Sc$_{5}$Ni$_{2}$Ge in I4/mcm, no. 140 | r2SCAN meta-GGA | interband part of Im ε(ω) at a photon energy of 0.5 eV: 73 | interband part of Im ε(ω) at a photon energy of 0.75 eV: 45 | interband part of Im ε(ω) at a photon energy of 1 eV: 35 | interband part of Im ε(ω) at a photon energy of 1.25 eV: 26 | interband part of Im ε(ω) at a photon energy of 1.5 eV: 21 | interband part of Im ε(ω) at a photon energy of 2 eV: 17
Ba2Pt6AlP in R-3m | r2SCAN meta-GGA | interband part of Im ε(ω) at a photon energy of 3 eV: 13 | interband part of Im ε(ω) at a photon energy of 5 eV: 5.4
TaCo$_{3}$ in I4/mmm, no. 139 | r2SCAN meta-GGA | interband part of Im ε(ω) at a photon energy of 3 eV: 29 | interband part of Im ε(ω) at a photon energy of 5 eV: 10
Zr$_{2}$Co$_{3}$Ni in R$\bar{3}$m, no. 166 | r2SCAN meta-GGA | interband part of Im ε(ω) at a photon energy of 3 eV: 19 | interband part of Im ε(ω) at a photon energy of 5 eV: 8.5
Ta$_{2}$MoPd in P4/mmm, no. 123 | r2SCAN meta-GGA | interband part of Im ε(ω) at a photon energy of 3 eV: 21 | interband part of Im ε(ω) at a photon energy of 5 eV: 15
MgHf in R$\bar{3}$m, no. 166 | r2SCAN meta-GGA | interband part of Im ε(ω) at a photon energy of 0.5 eV: 65 | interband part of Im ε(ω) at a photon energy of 0.75 eV: 35 | interband part of Im ε(ω) at a photon energy of 1 eV: 26 | interband part of Im ε(ω) at a photon energy of 1.25 eV: 38 | interband part of Im ε(ω) at a photon energy of 1.5 eV: 32 | interband part of Im ε(ω) at a photon energy of 2 eV: 25
La$_{4}$Ni$_{4}$Bi$_{3}$Sb$_{5}$ in P$\bar{4}$m2, no. 115 | r2SCAN+rVV10 | interband part of Im ε(ω) at a photon energy of 3 eV: 9.8 | interband part of Im ε(ω) at a photon energy of 5 eV: 9.8
Ba$_{2}$CrH$_{6}$ in Fm$\bar{3}$m, no. 225 | r2SCAN meta-GGA | interband part of Im ε(ω) at a photon energy of 0.5 eV: 5.6 | interband part of Im ε(ω) at a photon energy of 0.75 eV: 7.8 | interband part of Im ε(ω) at a photon energy of 1 eV: 4.5 | interband part of Im ε(ω) at a photon energy of 1.25 eV: 2.1 | interband part of Im ε(ω) at a photon energy of 1.5 eV: 2.9 | interband part of Im ε(ω) at a photon energy of 2 eV: 0.69
W$_{5}$Sb$_{4}$ in I4/m, no. 87 | r2SCAN meta-GGA | interband part of Im ε(ω) at a photon energy of 0.5 eV: 42 | interband part of Im ε(ω) at a photon energy of 0.75 eV: 48 | interband part of Im ε(ω) at a photon energy of 1 eV: 26 | interband part of Im ε(ω) at a photon energy of 1.25 eV: 21 | interband part of Im ε(ω) at a photon energy of 1.5 eV: 24 | interband part of Im ε(ω) at a photon energy of 2 eV: 15
Sr$_{2}$RhAuIn$_{4}$ in Amm2, no. 38 | r2SCAN meta-GGA | interband part of Im ε(ω) at a photon energy of 0.5 eV: 62 | interband part of Im ε(ω) at a photon energy of 0.75 eV: 36 | interband part of Im ε(ω) at a photon energy of 1 eV: 27 | interband part of Im ε(ω) at a photon energy of 1.25 eV: 26 | interband part of Im ε(ω) at a photon energy of 1.5 eV: 17 | interband part of Im ε(ω) at a photon energy of 2 eV: 16
YbFe$_{2}$P$_{2}$ in I4/mmm, no. 139 | r2SCAN meta-GGA | interband part of Im ε(ω) at a photon energy of 0.5 eV: 48 | interband part of Im ε(ω) at a photon energy of 0.75 eV: 31 | interband part of Im ε(ω) at a photon energy of 1 eV: 24 | interband part of Im ε(ω) at a photon energy of 1.25 eV: 22 | interband part of Im ε(ω) at a photon energy of 1.5 eV: 17 | interband part of Im ε(ω) at a photon energy of 2 eV: 15
Ti$_{3}$PdO in Pm$\bar{3}$m, no. 221 | r2SCAN meta-GGA | interband part of Im ε(ω) at a photon energy of 3 eV: 15 | interband part of Im ε(ω) at a photon energy of 5 eV: 7.9
Rh$_{3}$S$_{8}$ in R$\bar{3}$, no. 148 | r2SCAN meta-GGA | interband part of Im ε(ω) at a photon energy of 0.5 eV: 8.5 | interband part of Im ε(ω) at a photon energy of 0.75 eV: 5.6 | interband part of Im ε(ω) at a photon energy of 1 eV: 4.1 | interband part of Im ε(ω) at a photon energy of 1.25 eV: 4.5 | interband part of Im ε(ω) at a photon energy of 1.5 eV: 6.7 | interband part of Im ε(ω) at a photon energy of 2 eV: 18
SnSb2Te4 in Cmcm | r2SCAN+rVV10 | interband part of Im ε(ω) at a photon energy of 3 eV: 16 | interband part of Im ε(ω) at a photon energy of 5 eV: 3.8
Pt$_{6}$B in C2/c, no. 15 | r2SCAN meta-GGA | interband part of Im ε(ω) at a photon energy of 3 eV: 9.0 | interband part of Im ε(ω) at a photon energy of 5 eV: 7.1
NiCuZn2 in Fm-3m | r2SCAN meta-GGA | interband part of Im ε(ω) at a photon energy of 3 eV: 8.5 | interband part of Im ε(ω) at a photon energy of 5 eV: 6.0
YIrB4 in Cmmm | r2SCAN meta-GGA | interband part of Im ε(ω) at a photon energy of 3 eV: 14 | interband part of Im ε(ω) at a photon energy of 5 eV: 11
La$_{2}$RhPdAu in P2$_{1}$/m, no. 11 | r2SCAN meta-GGA | interband part of Im ε(ω) at a photon energy of 0.5 eV: 61 | interband part of Im ε(ω) at a photon energy of 0.75 eV: 39 | interband part of Im ε(ω) at a photon energy of 1 eV: 28 | interband part of Im ε(ω) at a photon energy of 1.25 eV: 20 | interband part of Im ε(ω) at a photon energy of 1.5 eV: 19 | interband part of Im ε(ω) at a photon energy of 2 eV: 17
Tl$_{2}$Pb$_{7}$ in P$\bar{3}$1m, no. 162 | r2SCAN meta-GGA | interband part of Im ε(ω) at a photon energy of 0.5 eV: 100 | interband part of Im ε(ω) at a photon energy of 0.75 eV: 45 | interband part of Im ε(ω) at a photon energy of 1 eV: 21 | interband part of Im ε(ω) at a photon energy of 1.25 eV: 19 | interband part of Im ε(ω) at a photon energy of 1.5 eV: 27 | interband part of Im ε(ω) at a photon energy of 2 eV: 26
V2AlB6 in P6/mmm | r2SCAN meta-GGA | interband part of Im ε(ω) at a photon energy of 3 eV: 14 | interband part of Im ε(ω) at a photon energy of 5 eV: 8.4
LuRuB4 in Pbam | r2SCAN meta-GGA | interband part of Im ε(ω) at a photon energy of 3 eV: 13 | interband part of Im ε(ω) at a photon energy of 5 eV: 11
Y$_{5}$SnTe$_{5}$ in C2/m, no. 12 | r2SCAN+rVV10 | interband part of Im ε(ω) at a photon energy of 3 eV: 8.6 | interband part of Im ε(ω) at a photon energy of 5 eV: 8.2
HfTaMo$_{14}$ in Cmmm, no. 65 | r2SCAN meta-GGA | interband part of Im ε(ω) at a photon energy of 3 eV: 23 | interband part of Im ε(ω) at a photon energy of 5 eV: 17
Ca3RhSn in Fmmm | r2SCAN meta-GGA | interband part of Im ε(ω) at a photon energy of 0.5 eV: 26 | interband part of Im ε(ω) at a photon energy of 0.75 eV: 18 | interband part of Im ε(ω) at a photon energy of 1 eV: 21 | interband part of Im ε(ω) at a photon energy of 1.25 eV: 23 | interband part of Im ε(ω) at a photon energy of 1.5 eV: 27 | interband part of Im ε(ω) at a photon energy of 2 eV: 17